DFT results

Calculations on tetragonal PaZrIr6 [P4/mmm] with DFT-r2SCAN yield a conventional cell volume (Z = 1) of 128.9 Å³.
With PET-MAD-S 1.6+D3(BJ) (machine-learned potential), we obtain for orthorhombic Zn6SeSTe4 [C222] a unit cell volume (Z = 2) of 610.6 Å³.
Calculations on monoclinic HfWMo2N4 [C2/m] with SevenNet-l3i5 (machine-learned potential) yield a cell volume V (16 atoms) of 171.0 Å³.
With DFT-r2SCAN, we obtain for η-AuSn4 [Ccce] a cell volume V (Z = 4) of 510.1 Å³ and a volume per atom of 25.51 Å³.
Calculations on tetragonal Fe7PtMnNi5 [P4mm] with DFT-PBEsol (remark: doubtful) yield a volume of the conventional unit cell of 156.2 Å³ and a number of formula units Z of 1.
With WC, we obtain for trigonal Li2SrSe2 [P-3m1] a unit cell volume (5 atoms) of 114.6 Å³ and a volume per atom of 22.91 Å³.
With SevenNet-l3i5+D3(BJ) (machine-learned potential), we obtain for monoclinic ScAgSe2 [C2/m] a unit-cell volume of 362.3 Å³ and a number of formula units Z of 4.
Calculations on Mn5Fe [Cmmm] with DFT-r2SCAN yield a cell volume of 162.8 Å³ and a number of atoms in the cell of 12.
With DFT-r2SCAN, we obtain for beta-NaFeO2-type zinc germanium dinitride a unit cell volume of 181.6 Å³ and a number of formula units Z of 4.
Calculations on tetragonal Sc3ZrZn2 [P4/mmm] with DFT-r2SCAN yield a unit cell volume (Z = 1) of 122.2 Å³.
Calculations on spinel magnesium cobaltite with DFT-PBE yield a conventional cell volume (56 atoms) of 545.3 Å³.
With SevenNet-0 (machine-learned potential), we obtain for Mg3ZnSe4 [I-42m] a unit cell volume of 418.1 Å³ and a number of formula units Z of 2.